At the DFT (r2SCAN) level, YZr2Sn (Cmcm) shows an average QTAIM atomic volume of Y of 18.3 Å³, an average QTAIM atomic volume of Zr of 22.1 Å³ and an average QTAIM atomic volume of Sn of 40.4 Å³.

According to r2SCAN+U, tetragonal Na4PuMo4O16 (I4_1/a) has an average QTAIM atomic volume of Na of 8.7 Å³, an average QTAIM atomic volume of Pu of 15.1 Å³, an average QTAIM atomic volume of Mo of 10.2 Å³ and an average QTAIM atomic volume of O of 16.3 Å³.

At the DFT (r2SCAN) level, monoclinic Zn5Ga6Al (C2/m) shows a R at λ = 450 nm of 85 %, a R at λ = 550 nm of 80 %, a R at λ = 633 nm of 76 % and a R at λ = 650 nm of 76 %.

At the r2SCAN+rVV10 level, tetragonal Mg2CdZnS4 (I-42m) shows a crystal density of 3.31 g/cm3, a ΔE vs. competing phases of 36 meV atom⁻¹ and a cohesive energy per atom of 3.62 eV per atom.